First-principles data

CaCoF6 [R-3]
functional: r2SCAN+U+rVV10
remark: without scattering by spins
lattice thermal conductivity along a at 300 K by the Boltzmann equation in r2SCAN+U: 1.61 W/(m K)
lattice thermal conductivity along b at 300 K by the Boltzmann equation in r2SCAN+U: 1.61 W/(m K)
lattice thermal conductivity along c at 300 K by the Boltzmann equation in r2SCAN+U: 2.25 W/(m K)
mean lattice thermal conductivity with one isotope of each element at 300 K by the Boltzmann equation in r2SCAN+U: 1.82 W/(m K)
lattice thermal conductivity in its best direction at 300 K by the Boltzmann equation in r2SCAN+U: 2.25 W/(m K)